Computed values

Pd₁₃Cu₁₉ (space group #225) was studied in r²SCAN, where its volume of the conventional unit cell (Z = 4) equals 1656 Å³.
Within GGA-PBEsol, ZrHfRu₂ (space group #123) is found to have a unit cell volume (4 atoms) of 66.81 Å³ and a volume per atom of 16.70 Å³.
Within r2SCAN+rVV10, Mg₃SiTe (space group #129) is found to have a cell volume of 254.6 Å³ and a number of atoms in the cell of 10.
Within r²SCAN, Sc₂ZrO₅ (space group #14) is found to have a volume of the conventional unit cell (64 atoms) of 750.1 Å³.
Within r2SCAN+D3(BJ)-ATM, Ga₆PAs₅ (space group #156) is found to have a unit cell volume (Z = 1) of 264.8 Å³.
Within r²SCAN, Pt₃Ga₇ (space group #229) is found to have a conventional cell volume (40 atoms) of 680.8 Å³ and a volume per atom of 17.02 Å³.
Ge₄TeS₃Se₄ (space group #156) was studied in GGA-PBEsol, where its unit cell volume equals 266.1 Å³ and its number of formula units Z equals 1.
AcTaO₄ (space group #15) was studied in r²SCAN, where its cell volume (24 atoms) equals 356.2 Å³.